TiMo3Si2C6 in P3m1, titanium-site niobium (Nb_Ti), 1/4 substitution by LDA → N(E) within ~0.4 eV of EF 0.458 states/eV per atom
Hf3Pd4Si4 in Immm by PBEsol → N(E) within ~0.4 eV of EF 0.333 states/eV per atom
Mo4IrRhCo2 in P4/nmm, 2 + 2 superlattice by HSE06 → N(E) within ~0.4 eV of EF 0.438 states/eV per atom
Mo2WPt6Cu3 in Cmmm, (001) in-plane biaxial strain of -2% by HSE06 → N(E) within ~0.4 eV of EF 0.414 states/eV per atom
ZrPtGa in P63/mmc, neutral antisite zirconium on the platinum sublattice (Zr_Pt), 36 atoms per supercell by r2SCAN → N(E) within ~0.4 eV of EF 0.552 states/eV per atom
ordered W0.0625Mo0.9375 in Cmmm, neutral hydrogen interstitial (H_i), 32 atoms per supercell by r2SCAN → N(E) within ~0.4 eV of EF 0.603 states/eV per atom
ZrVPt4Ga2 in P-3m1, 2 + 2 superlattice by r2SCAN → N(E) within ~0.4 eV of EF 0.509 states/eV per atom, G_Hill 48.51 GPa, VRH-averaged elastic modulus E 134.7 GPa, polycrystalline Poisson's ratio ν (Hill average) 0.389, vL (polycrystal) 4.444 km/s, polycrystalline transverse sound velocity 1.897 km/s
TiRhIr2Al8 in P4/mmm by PBEsol → N(E) within ~0.4 eV of EF 0.479 states/eV per atom, G_Hill 62.61 GPa, VRH-averaged elastic modulus E 160.8 GPa, polycrystalline Poisson's ratio ν (Hill average) 0.284
YSb4Te7 in P-3m1 by LDA → N(E) within ~0.4 eV of EF 0.414 states/eV per atom
Au4In7Pd in P-43m by PBEsol → N(E) within ~0.4 eV of EF 0.411 states/eV per atom, Γ-point frequency of the computational cell's topmost phonon branch 160.2 cm-1
Mn2Ni3Cu in P4/mmm by PBEsol → N(E) within ~0.4 eV of EF 0.713 states/eV per atom, spin polarization near the Fermi level 2.01 %, largest on-site spin moment 3.205 μ_B
TaMo5 in P2/m by HSE03 → N(E) within ~0.4 eV of EF 0.425 states/eV per atom